Computed values

## antifluorite Li2S(110) surface, 16.0 Å slab
vdW-DF results
surface EA: 1.71 eV

## Heusler Fe2GaV
DFT-PBEsol results
mean density of states in a window of roughly ±0.2 eV centred on E_F: 0.145 states/eV per atom

## Y2CuHfO6 [P4/mmm]
DFT-r2SCAN results
heat of formation: -2.94 eV per atom

## strontianite (SrCO3) [Pnma, orthorhombic], (100) slab, terminated by CO3 over 2 Sr, from the bulk band edges
DFT-HSE06 results
surface ionisation energy: 7.21 eV

## K2VO2F3 [Pnma, orthorhombic]
DFT-r2SCAN results
bulk-to-shear modulus ratio: 1.81
v_l: 4.69 km/s
speed of sound (transverse waves): 2.65 km/s
Debye-averaged speed of sound: 2.95 km/s
Debye temperature θ_D: 359 K
amorphous limit of the lattice thermal conductivity: 0.93 W/mK

## Mg2Ga2Se5 [P-3m1, trigonal], p-type carriers
r2SCAN + SOC results
remark: The undoped crystal's own electrons and holes change the coefficient by 10 μV/K or more up to 10¹⁸ per cm³ at 900 K, and the second set's often at heavier doping and lower temperature too. Those values hang on the gap, and on giving electrons and holes the same relaxation time. r2SCAN usually makes a gap too narrow. HSE06 gives these bands a gap of 1.24 eV
maximum S²σ/τ at 300 K for abs(S) ≥ 100 μV/K: 2.5 ×10¹⁰ W/(m K² s)

## Sc2SbTe [R3m, rhombohedral]
r2SCAN+rVV10 results
mean atomic volume: 25.4 Å^3/atom

## Ca5AgAl2 [I4/mcm]
DFT-r2SCAN results
bare intraband plasma frequency ħω_p: 2.46 eV
minimum unscreened ħω_p over polarizations: 2.33 eV
lowest plasmon energy: 10.32 eV
localized surface plasmon resonance quality factor −ε_1/ε_2 at 633 nm: 0.99
total solar absorptance of an opaque surface: 31 %
visible light transmittance of a 10 nm film: 43 %